{"formula": "Ba2SbTaO6", "sg": "Fm-3m", "xc": "LDA", "volume of the unit cell (40 atoms) [Å³]": 596.1, "volume per atom [Å³]": 14.90}
{"formula": "MgTe", "sg": "P6422, hexagonal", "xc": "r2SCAN", "volume of the unit cell (Z = 3) [Å³]": 179.8, "volume per atom [Å³]": 29.96}
{"formula": "NbSn4Ti", "sg": "I4/mcm, tetragonal", "xc": "r2SCAN", "volume of the unit cell [Å³]": 543.1, "number of atoms in the cell": 24, "volume per atom [Å³]": 22.63}
{"formula": "S8SnTi2W", "sg": "C2/m, monoclinic", "xc": "PET-MAD-S 1.6 (machine-learned potential)", "volume of the unit cell (Z = 2) [Å³]": 491.8}
{"formula": "AlBi3Ga4P2", "sg": "Cm, monoclinic", "xc": "r2SCAN", "volume of the unit cell (20 atoms) [Å³]": 533.9}
{"formula": "O4Si3", "sg": "P21/c, monoclinic", "xc": "rVV10", "volume of the unit cell [Å³]": 143.8, "number of atoms in the cell": 14, "volume per atom [Å³]": 10.27}
{"formula": "Sc3InBi2O4", "sg": "Amm2", "xc": "HSE06", "volume of the unit cell [Å³]": 356.0, "number of atoms in the cell": 20, "volume per atom [Å³]": 17.80}
{"formula": "Al2AsSb", "sg": "P3m1, trigonal", "xc": "PBEsol", "volume of the unit cell [Å³]": 104.1, "number of atoms in the cell": 4, "volume per atom [Å³]": 26.02}